DFT results

formula	symmetry	theory	result
tetragonal BeB2CN4	I-42m	r²SCAN	volume of the unit cell (16 atoms) 95.68 Å³
rhombohedral In3ScNa4S8	R-3m	r²SCAN	cell volume V (hexagonal axes) 998.9 Å³; number of atoms in the cell 48
chalcopyrite silver gallium telluride	-	PBE+D3	volume of the unit cell (Z = 4) 483.0 Å³
monoclinic BiPd2Ca2	C2/c	r²SCAN	conventional cell volume 467.8 Å³; number of formula units Z 4
naquite (iron monosilicide)	-	r2SCAN, at 300 K with vibrations	volume of the conventional unit cell (Z = 4) 88.72 Å³
hexagonal MoSeTe	P63mc	r2SCAN+D3(BJ)	unit cell volume (Z = 2) 136.5 Å³
A15 Ta3Sb	-	r²SCAN	volume of the unit cell 146.7 Å³; number of formula units Z 2; volume per atom 18.34 Å³
orthorhombic ZnHg2MgTe4	Pmm2	MACE-MPA-0 (machine-learned potential)	cell volume V 276.8 Å³; number of formula units Z 1; volume per atom 34.60 Å³
orthorhombic InCuLiS3	Imm2	LDA	cell volume 213.8 Å³; number of formula units Z 2
tetragonal SnGaCuS4	I-4	r²SCAN	conventional cell volume 305.8 Å³; number of atoms in the cell 14
orthorhombic tridymite (silica)	C2221	PBE+D3(BJ)	unit cell volume 319.3 Å³; number of atoms in the cell 24
rhombohedral ScAg3Cl6	R-3	r²SCAN	cell volume (hexagonal axes, 30 atoms) 708.9 Å³